First-principles data

Within DFT-r2SCAN, YCo₂Zn₄ (I4/mmm) is found to have an energy above hull (E_hull) of 56 meV/atom, a cohesive energy E_c of 2.99 eV/atom, a total density of states (TDOS) at E_F of 0.40 per eV per atom, a γ_bare of 6.58 mJ/(mol K²) and a density of 7.57 g cm⁻³.
MnNiCuZn (F4̄3m) was studied in DFT-r2SCAN, where its energy above hull (E_hull) equals 51 meV/atom, its cohesive energy E_c equals 3.46 eV/atom, its total density of states (TDOS) at E_F equals 0.49 per eV per atom, its γ_bare equals 4.60 mJ/(mol K²) and its density equals 8.19 g cm⁻³.
C₁₈H₂₀CuN₄O₆ (P1̄) was studied in r²SCAN+rVV10, where its C_V,m at 50 K equals 98 J/(mol K), its C_V,m at 100 K equals 196 J/(mol K), its C_V,m at 200 K equals 328 J/(mol K), its C_V,m at 298 K equals 451 J/(mol K), its C_V,m at 600 K equals 750 J/(mol K) and its C_V,m at 1000 K equals 951 J/(mol K).
Within DFT-r2SCAN, ScHfIrCu (F-43m) is found to have an energy above hull (E_hull) of 19 meV/atom, a cohesive energy E_c of 6.03 eV/atom, a total density of states (TDOS) at E_F of 0.64 per eV per atom, a γ_bare of 6.04 mJ/(mol K²), a density of 11.74 g cm⁻³ and a formation enthalpy with spin-orbit coupling of -0.686 eV/atom.
CaPtAl₅ (P4/mmm) was studied in DFT-r2SCAN, where its energy above hull (E_hull) equals 95 meV/atom, its cohesive energy E_c equals 4.21 eV/atom, its total density of states (TDOS) at E_F equals 0.24 per eV per atom, its γ_bare equals 3.99 mJ/(mol K²), its density equals 4.79 g cm⁻³ and its formation enthalpy with spin-orbit coupling equals -0.534 eV/atom.
PdAu2Zn2 (R-3m) was studied in DFT-r2SCAN, where its energy above hull (E_hull) equals 16 meV/atom, its cohesive energy E_c equals 3.11 eV/atom, its total density of states (TDOS) at E_F equals 0.21 per eV per atom, its γ_bare equals 2.45 mJ/(mol K²), its density equals 13.57 g cm⁻³ and its formation enthalpy with spin-orbit coupling equals -0.336 eV/atom.
MnAmOTe2 (C2/m) was studied in DFT-r2SCAN, where its energy above hull (E_hull) equals 55 meV/atom, its cohesive energy E_c equals 4.13 eV/atom, its total density of states (TDOS) at E_F equals 0.71 per eV per atom, its γ_bare equals 8.30 mJ/(mol K²), its density equals 8.44 g cm⁻³ and its formation enthalpy with spin-orbit coupling equals -1.563 eV/atom.
Within r²SCAN+rVV10, a-Ta₀.₆₂Hf₀.₁₇Ge₀.₁₁Si₀.₁O₂.₃₁ (remark: a learned potential made the glass) is found to have a vibrational entropy at room temperature of 2.37 k_B per atom and a zero-point energy (ZPE) of 75.2 meV/atom.
BiMn₇O₁₂ (Cm) was studied in DFT-r2SCAN, where its energy above hull (E_hull) equals 30 meV/atom, its cohesive energy E_c equals 4.91 eV/atom, its total density of states (TDOS) at E_F equals 0.16 per eV per atom, its γ_bare equals 7.4 mJ/(mol K²), its density equals 6.30 g cm⁻³ and its formation enthalpy with spin-orbit coupling equals -1.940 eV/atom.
Within PBEsol+DMFT, TiHfWC₃ (Imm2) is found to have a Sommerfeld coefficient of 4.266 mJ/(mol K²).
Within DFT-r2SCAN, Sr₃La (P6̄m2) is found to have an energy above hull (E_hull) of 47 meV/atom, a cohesive energy E_c of 2.28 eV/atom, a total density of states (TDOS) at E_F of 0.40 per eV per atom, a γ_bare of 3.80 mJ/(mol K²) and a density of 3.27 g cm⁻³.
Within DFT-r2SCAN, ordered Hf₁.₅Zr₀.₅Ru (P4/mmm) is found to have an energy above hull (E_hull) of 41 meV/atom, a cohesive energy E_c of 6.77 eV/atom, a total density of states (TDOS) at E_F of 0.57 per eV per atom, a γ_bare of 4.02 mJ/(mol K²), a density of 12.27 g cm⁻³ and a formation enthalpy with spin-orbit coupling of -0.550 eV/atom.